Formula; Space group; Theory; Result
CrOF; Pmmn, No. 59; r²SCAN+rVV10; "barrier to sliding 14.12 meV/Å²; barrier to sliding, at the harder gap if there are two 14.12 meV/Å²"
Ba2Cu; R3m; vdW-DF-cx; "barrier to sliding 1.29 meV/Å²; barrier to sliding, at the harder gap if there are two 1.29 meV/Å²"
SnSe3 (tin selenide); P21/m, No. 11; optB86b-vdW; "barrier to sliding 28.27 meV/Å²; barrier to sliding, at the harder gap if there are two 28.27 meV/Å²"
Ta2VSe6 (tantalum vanadium selenide); C2/m, No. 12; r²SCAN+rVV10; "barrier to sliding 2.52 meV/Å²; barrier to sliding, at the harder gap if there are two 2.52 meV/Å²"
GaCrTe3 (gallium chromium telluride); R-3, No. 148; r²SCAN+rVV10; "barrier to sliding 4.35 meV/Å²; barrier to sliding, at the harder gap if there are two 4.35 meV/Å²"
Pt2SnO6 (platinum tin oxide); P-31m, No. 162; r²SCAN+rVV10; "barrier to sliding 4.21 meV/Å²; barrier to sliding, at the harder gap if there are two 4.21 meV/Å²"
Gd2NCl2; P-3m1, No. 164; r²SCAN+rVV10; barrier to sliding 1.13 meV/Å²
NbS5 (niobium sulfide); Cmcm, No. 63; r²SCAN+rVV10; "barrier to sliding 4.49 meV/Å²; barrier to sliding, at the harder gap if there are two 4.49 meV/Å²"
YCl (yttrium chloride); R-3m, No. 166; r²SCAN+rVV10; "barrier to sliding 1.09 meV/Å²; barrier to sliding, at the harder gap if there are two 1.09 meV/Å²"
Co3Mn4O14 (cobalt manganese oxide); R3, No. 146; r²SCAN+U+rVV10; "barrier to sliding 1.93 meV/Å²; barrier to sliding, at the harder gap if there are two 1.93 meV/Å²"